Simulation summary

Fm-3m Ag(100) on P42/nmc ZrO2(001) | r2SCAN+rVV10 with HSE06 band edges (remark: this method failed a lab check: a barrier's change between two metals on one substrate) | n-type Schottky barrier height 0.989 eV | p-type Schottky barrier height 4.70 eV
P21/c Ag2SiS3(10-1) contacted by I4/mcm CuAl2(110) | r2SCAN+rVV10 with HSE06 band edges (remark: this method failed a lab check: a barrier's change between two metals on one substrate) | n-type Schottky barrier height 1.07 eV | p-type Schottky barrier height 1.44 eV
R-3m LaCuO2(01-12) contacted by Fm-3m VN(100) | r2SCAN+rVV10 with HSE06 band edges (remark: this method failed a lab check: a barrier's change between two metals on one substrate) | n-type Schottky barrier height 1.29 eV | p-type Schottky barrier height 2.53 eV
P63/mmc Ti3Al(0001) on Pmc21 ScAlN2(100) [wurtzite (11-20)] | r2SCAN+rVV10 with HSE06 band edges (remark: this method failed a lab check: a barrier's change between two metals on one substrate) | n-type Schottky barrier height 1.31 eV | p-type Schottky barrier height 2.90 eV
Ti2Ga deposited on InAs(001) | r2SCAN with HSE06 band edges (remark: this method failed its lab check) | n-type Schottky barrier height -0.53 eV | p-type Schottky barrier height 0.77 eV
P-6m2 TaN(10-11) on P-3m1 CaMg2Sb2(0001) | r2SCAN+rVV10 with HSE06 band edges (remark: this method failed a lab check: a barrier's change between two metals on one substrate) | n-type Schottky barrier height 0.36 eV | p-type Schottky barrier height 0.81 eV
Pm-3m MgPd(110) on P31c Si3N4(10-10) | r2SCAN+rVV10 with HSE06 band edges (remark: this method failed a lab check: a barrier's change between two metals on one substrate) | n-type Schottky barrier height 4.72 eV | p-type Schottky barrier height 1.42 eV
Pbcn AlTaO4(010) contacted by I41md NbAs(101) | r2SCAN+rVV10 with HSE06 band edges (remark: this method failed a lab check: a barrier's change between two metals on one substrate) | n-type Schottky barrier height 1.17 eV | p-type Schottky barrier height 3.81 eV